First-principles data

DFT-r2SCAN gives orthorhombic BaYCuS<sub>3</sub> (Cmcm, No. 63) (at T = 600 K) a 50% thermal conductivity accumulation frequency of 55 cm-1 and a 90% thermal conductivity accumulation frequency of 148 cm-1.

r2SCAN+rVV10 predicts that Tl2GeO3 (Cmc21) (at 300 K) has a 50% thermal conductivity accumulation frequency of 26 cm-1 and a 90% thermal conductivity accumulation frequency of 261 cm-1.

r2SCAN+rVV10 gives hexagonal BaI<sub>2</sub> (at T = 300 K) a 50% thermal conductivity accumulation frequency of 29 cm-1 and a 90% thermal conductivity accumulation frequency of 90 cm-1.

DFT-r2SCAN predicts that monoclinic La<sub>3</sub>AsO<sub>3</sub> (C2/m, No. 12) (at T = 300 K) has a 50% thermal conductivity accumulation frequency of 55 cm-1 and a 90% thermal conductivity accumulation frequency of 142 cm-1.